{"formula": "Cu2Ga2Te3Se", "sg": "#5", "case": "temperature: 300", "xc": "Boltzmann equation in PET-MAD, on a structure that the potential relaxed and DFT didn't", "four-phonon scattering rate normalized to the total rate for heat-carrying phonons at 300 K (BTE with MLP force constants) [%]": 14.9, "thermal-conductivity-weighted median phonon mean free path at 300 K from the BTE with a machine-learning interatomic potential [nm]": 145.5, "lattice thermal conductivity κa at 300 K (Boltzmann transport, ML potential) [W m-1 K-1]": 9.76, "lattice contribution to the thermal conductivity along b at 300 K (Boltzmann transport, ML interatomic potential) [W m-1 K-1]": 9.05, "MLIP-based BTE lattice thermal conductivity along c at 300 K [W m-1 K-1]": 9.01}